Q: What does HSE06 hybrid DFT give for pyrochlore Ca2Nb2O7?
A: The theoretical band gap is 2.93 eV.
In the lab, Ca2Nb2O7 (phase not stated) shows a band gap of 4.3 eV (powder).

Task: estimate the HSE06+D3 result for Zr3S2Se4 (R3).
Answer: theoretical band gap 1.23 eV

Task: estimate the r2SCAN meta-GGA result for Mg4Bi (#87).
Answer: theoretical band gap 0.00 eV

Task: estimate the PBEsol+DMFT result for TiRuAl4 (#65).
Answer: theoretical band gap 0.00 eV

Task: estimate the HSE06 hybrid DFT result for TlCuF2 (#11).
Answer: theoretical band gap 3.32 eV

Q: What does HSE03+SOC give for Ti2NiPt (Pmm2) (at 2 GPa)?
A: The theoretical band gap is 0.00 eV.

Task: estimate the HSE06 hybrid DFT result for Sr2PtZnN (P4/mmm).
Answer: theoretical band gap 0.00 eV

Q: What does HSE06 hybrid DFT give for anatase (TiO2) ((100) biaxial strain, ε∥ = +2%, ε⊥ = 0)?
A: The theoretical band gap is 3.60 eV.
Experimentally, unstrained TiO2 (anatase, I41/amd) has a band gap of 3.2 eV (bulk).